First-principles data

Crystal  Symmetry  Theory  Optimally tuned short-range exact-exchange fraction [%]  Position variance ⟨r²⟩ − ⟨r⟩² of the tuning Wannier function [Å²]
Zn4O3Se  I-42m, no. 121  an optimally tuned hybrid (PBE-based)  36.6  2.12